Calculated properties

1. Cu3BiSe4 (#12): LDA density of electronic states g(E) within roughly 0.2 eV on either side of the Fermi level 0.404 states/eV per atom
2. BaCu2O3 (#65): HSE06 density of electronic states g(E) within roughly 0.2 eV on either side of the Fermi level 0.183 states/eV per atom
3. CdPt5Pd2 (#139), applied [001]–[100] shear of +3.6%: PBEsol density of electronic states g(E) within roughly 0.2 eV on either side of the Fermi level 1.160 states/eV per atom, shearing stress 3.211 GPa
4. Heusler MnRh2Ge (#225): HSE06 density of electronic states g(E) within roughly 0.2 eV on either side of the Fermi level 0.246 states/eV per atom, near-EF spin polarization 82.32 %, highest spin magnetic moment among all atomic sites 4.183 μB
5. Zr2S (P-3m1): LAK density of electronic states g(E) within roughly 0.2 eV on either side of the Fermi level 0.323 states/eV per atom, avg. Fermi velocity vF 4.238 10⁵ m/s
6. TiMoN2 (#59): r2SCAN+rVV10 density of electronic states g(E) within roughly 0.2 eV on either side of the Fermi level 0.182 states/eV per atom
7. InAl8 (I4/mmm): TASK density of electronic states g(E) within roughly 0.2 eV on either side of the Fermi level 0.351 states/eV per atom
8. Zr4N (#221): SCAN density of electronic states g(E) within roughly 0.2 eV on either side of the Fermi level 0.849 states/eV per atom